Compound  Space group  System  Functional  Remark  Result
ScMgCo  Cmcm  -  r2SCAN  -  volume per atom 18.9 Å3/atom
NiCrO(PO4)  C2/c  -  r2SCAN+U  -  magnetic moment on the nickel atom -1.69 μ_B; magnetic moment on the chromium atom 2.44 μ_B
iron diboride (FeB2)  P6/mmm  -  r2SCAN  -  bulk modulus K 210 GPa
sodalite-type Al6O16Sr4W  I-43m  positive charge carriers (holes)  r2SCAN + spin-orbit coupling  -  (S²σ/τ)_max at T = 300 K 5.3 ×10¹⁰ W/(m K² s); (S²σ/τ)_max at T = 600 K 11 ×10¹⁰ W/(m K² s); (S²σ/τ)_max at T = 900 K 14 ×10¹⁰ W/(m K² s)
CrITe  P3m1  -  r2SCAN+rVV10  the magnetic order is undecided  largest site-resolved magnetic moment 3.20 μ_B; μ_0M_s 0.39 T; energy advantage of parallel spin alignment over the best alternative arrangement 0.0 meV per magnetic atom
PbAsO2Cl  P212121  -  r2SCAN  -  distance to the convex hull 0.0 meV/atom; E_coh 3.91 eV per atom; crystal density 5.80 g/cc; formation energy with SOC -1.307 eV per atom
lithium hydrosulfide (LiSH)  Ama2  -  r2SCAN  -  electron effective mass m* 0.57 mₑ
γ-lithium aluminate  -  -  r2SCAN  -  electron effective mass m* 0.50 mₑ
F8MnSb2  C2/m  -  r2SCAN+U+rVV10  -  average QTAIM charge of Mn 1.69 e; average QTAIM charge of Sb 2.26 e; average QTAIM charge of F -0.78 e
BiGa2S4  P4/nnc  electron transport  HSE06 + spin-orbit coupling  -  (S²σ/τ)_max at T = 300 K 6.4 ×10¹⁰ W/(m K² s); (S²σ/τ)_max at T = 600 K 6.4 ×10¹⁰ W/(m K² s); (S²σ/τ)_max at T = 900 K 5.3 ×10¹⁰ W/(m K² s)
HfIrNi4  F-43m  -  r2SCAN + spin-orbit coupling  -  orbital magnetic moment of hafnium with spins along the a axis -0.006 μ_B; orbital magnetic moment of nickel with spins along the a axis 0.006 μ_B; orbital magnetic moment of iridium with spins along the a axis 0.085 μ_B
Yb5Fe4Al17Si6  P4/mmm  -  r2SCAN  -  principal EFG component V_zz at the Fe site -3.31 ×10²¹ V/m²; asymmetry parameter η of the Fe EFG tensor 0.17
AlCeH2Ir  P6_3/mmc  C(i)×, supercell size: 30 atoms  PBEsol  -  maximum host-atom displacement Δr_max 1.249 Å
LaBrCl2  P21/m  -  r2SCAN+rVV10  -  distance to the convex hull 0.0 meV/atom; E_coh 4.77 eV per atom; crystal density 4.35 g/cc
Li3NpSc2Se6  C2/m  -  r2SCAN  -  distance to the convex hull 17 meV/atom; E_coh 4.48 eV per atom; crystal density 5.16 g/cc; formation energy with SOC -1.775 eV per atom
RbScS2  R-3m  (11-20) surface, 7.6 Å film  TASK  -  surface IP 4.57 eV